{"formula": "Hg2Zn2S3Se", "sg": "Cm", "xc": "TM", "remark": "doubtful: it includes the strain energy of another functional's geometry", "formation energy per atom [eV per atom]": -0.40}
{"formula": "BaZnB2O5", "sg": "C2", "case": "at 300 kelvin", "xc": "DFT (r2SCAN)", "median free path of the heat carriers [nm]": 25, "median group speed of heat-conducting phonon modes [km/s]": 2.7, "thermal-conductivity-weighted median phonon lifetime [ps]": 7.4}